Computed values

With SevenNet-0 (machine-learned potential), we obtain for Mg4SSeTe2 (C2/m) a unit cell volume of 369.1 Å³ and a number of atoms in the cell of 16.
With hybrid DFT (HSE06), we obtain for hauerite (manganese disulphide) a cell volume V of 227.6 Å³ and a number of atoms in the cell of 12.
With DFT (PBEsol), we obtain for Mg$_2$CrH$_8$ (I-42m) a unit-cell volume (22 atoms) of 162.4 Å³.
With DFT (PBEsol), we obtain for C15 YIr$_2$ a unit cell volume (Z = 8) of 420.7 Å³.
With DFT (r2SCAN), we obtain for InSiO$_3$ (P-31m) a volume of the unit cell of 135.4 Å³ and a number of formula units Z of 2.
Calculations on Hf$_8$Si (I4/mmm) with mBEEF yield a conventional cell volume (18 atoms) of 361.1 Å³ and a volume per atom of 20.06 Å³.
With DFT (r2SCAN), we obtain for L12 Mn$_3$Ir (Pm-3m) a cell volume V of 55.60 Å³, a number of formula units Z of 1 and a volume per atom of 13.90 Å³.
Calculations on β-quartz silicon dioxide with non-SCC DFTB (tight binding) yield a volume of the unit cell (9 atoms) of 117.2 Å³.
With DFT (r2SCAN), we obtain for Y2Ir (Pnma) a cell volume (12 atoms) of 293.8 Å³.
With DFT (r2SCAN), we obtain for Bi$_{24}$V$_2$O$_{41}$ (P222) a unit cell volume of 1088 Å³ and a number of formula units Z of 1.
With DFT (PBEsol), we obtain for In$_3$GaAlN$_5$ (Cm) a unit cell volume of 269.7 Å³ and a number of formula units Z of 2.
With DFT (r2SCAN), we obtain for TiMn$_3$C (P4/nmm) a volume of the conventional unit cell (Z = 2) of 124.9 Å³.